MgZnPt2O6 in R3; optB86b-vdW; cell volume (hexagonal axes): 321.9 Å³; number of formula units Z: 3
MnCdAl2 in I4/mmm; HSE06 hybrid DFT (remark: not the ground state; doubtful); cell volume (Z = 2): 143.8 Å³
Hf3V8Mn in P-4m2; r2SCAN meta-GGA; cell volume: 192.7 Å³; number of formula units Z: 1
ZrMo2SnSe8 in P2/m; GFN1-xTB (tight binding) (remark: doubtful: it relaxed to a cell whose proportions differ from the given one's by over 8%); cell volume: 249.7 Å³; number of formula units Z: 1